Computed values

rev-vdW-DF2 gives an atomically thin sheet of zirconium titanium selenide ZrTi₂Se₆ (C2/m) (2 layers) a DOS within ~0.2 eV of EF of 0.228 states/eV per atom.

r2SCAN+U gives CuFeO₅P (Pnma) a phonon free energy at 50 K of 83 meV atom⁻¹, a phonon free energy at 100 K of 82 meV atom⁻¹, a phonon free energy at 200 K of 75 meV atom⁻¹, a phonon free energy at 298 K of 60 meV atom⁻¹, a phonon free energy at 600 K of -16 meV atom⁻¹ and a phonon free energy at 1000 K of -169 meV atom⁻¹.

Boltzmann equation in the hybrid HSE06 predicts that irarsite (IrAsS) (P2₁3) (temperature: 300) has an orientation-averaged phonon thermal conductivity at 300 K calculated with the HSE06 hybrid functional of 46.3 W/m·K, a LTC in the most thermally resistive direction at 300 K from the phonon Boltzmann equation at the HSE06 level of 46.35 W/m·K, a ratio of largest to smallest principal lattice thermal conductivity at 300 K from the phonon Boltzmann equation at the HSE06 level of 1.00, a mean frequency-normalised phonon linewidth at 300 K from HSE06 Boltzmann transport of 0.16 % and a κC/(κP + κC) at 300 K (phonon BTE, HSE06) of 0.13 %.

r2SCAN+D3(BJ)-ATM gives the yttrium arsenide Y₅As (R3̄m) a DOS within ~0.2 eV of EF of 1.270 states/eV per atom.

r2SCAN+U gives the lanthanum yttrium iron oxide La₃YFe₄O₁₂ (Pm) a 1D u_rms(La) at 298 K of 0.071 Å, a 1D u_rms(Y) at 298 K of 0.075 Å, a 1D u_rms(Fe) at 298 K of 0.063 Å and a 1D u_rms(O) at 298 K of 0.081 Å.

r2SCAN meta-GGA predicts that the Sc-Fe-Co compound ScFeCo₄ (F4̄3m) has a reflectivity for light of wavelength 450 nm of 60 %, a reflectivity for light of wavelength 550 nm of 57 %, a reflectivity for light of wavelength 633 nm of 64 % and a reflectivity for light of wavelength 650 nm of 65 %.

r2SCAN+rVV10 gives Sn₁₉.₂In₁₄Zn₃.₇O₆₃.₁ glass (remark: a learned potential made the glass) a ρ of 6.64 g/cm³.

r2SCAN+U predicts that MgCo5(P2O7)4 (P-1) has an average net Bader charge per Mg atom of 1.80 e, an average net Bader charge per Co atom of 1.74 e, an average net Bader charge per P atom of 3.89 e and an average net Bader charge per O atom of -1.49 e.